First-principles data

Task: estimate the r2SCAN with HSE06 band edges result for O incorporated on the As sublattice in chalcopyrite BeSnAs2 [I-42d, No. 122].
Answer: emission width at 300 K (hole capture at charge -2) 0.20 eV

Task: estimate the r2SCAN+rVV10 with HSE06 band edges result for N on Te's site in Ba4In2Te2Se5 [P4/mbm].
Answer: emission width at 300 K (electron capture at charge 0) 0.42 eV

Task: estimate the r2SCAN with HSE06 band edges result for Rb on the Li site in Rb2Li14Pb3O14 [Immm, No. 71] (Wyckoff 16o, x = 0.23, y = 0.34, z = 0.13).
Answer: emission width at 300 K (electron capture at charge +1) 0.64 eV

Q: What does r2SCAN with HSE06 band edges give for Al incorporated on the Ti sublattice in LiNbO3-type magnesium titanium trioxide [R3c, No. 161] (remark: further charges may be stable)?
A: The emission width at 300 K (electron capture at charge 0) is 0.72 eV.

Task: estimate the r2SCAN with HSE06 band edges result for Mn on Mg's site in MgS [F-43m].
Answer: emission width at 300 K (electron capture at charge +1) 0.43 eV

Task: estimate the r2SCAN with HSE06 band edges result for N on O's site in scheelite-type BaWO4 [I41/a].
Answer: emission width at 300 K (electron capture at charge 0) 0.63 eV

Q: What does r2SCAN with HSE06 band edges give for F on O's site in SnTa2O6 [C2/c] (site 8f at 0.07 0.08 0.59) (remark: further charges may be stable)?
A: The emission width at 300 K (hole capture at charge 0) is 0.58 eV.

Task: estimate the r2SCAN with HSE06 band edges result for Cr incorporated on the Mo sublattice in YMo2SbO9 [C2/c, No. 15] (Wyckoff position 8f (0.25, 0.19, 0.7)) (remark: further charges may be stable).
Answer: emission width at 300 K (hole capture at charge -1) 0.72 eV